DFT results

Sc8PdZn2 (C2/m) by r²SCAN -> shear modulus G 27.1 GPa, E 72.0 GPa, transverse contraction ratio 0.33, calculated density 4.24 g cm⁻³, bulk modulus 70.2 GPa, elastic anisotropy index Aᵁ 1.6
RbBe2BO3F2 (R-3c, No. 167), 300 K by r²SCAN -> κ_lat (a axis) 4.7 W/mK, phonon thermal conductivity along b 4.7 W/mK, c-axis phonon thermal conductivity k_ph 1.2 W/mK
HgCd2Mg3S6 (C2/m, No. 12) by GGA-PBEsol -> enthalpy of formation -0.8 eV/atom
IrRhLaSi2 (I-4m2, No. 119) by r²SCAN -> Ir 5d electron count per atom (filled states) 8.0, mean energy of the filled iridium 5d states measured from the Fermi level -3.73 eV, Si 3p electron count per atom (filled states) 2.7, mean energy of the filled silicon 3p states measured from the Fermi level -4.06 eV